DFT results

r2SCAN predicts that the random-alloy phase of Co0.5Fe0.5Al in Pm-3m has a mean nearest-neighbour Co–Al distance of 2.46 angstrom and a mean nearest-neighbour Fe–Al distance of 2.50 angstrom.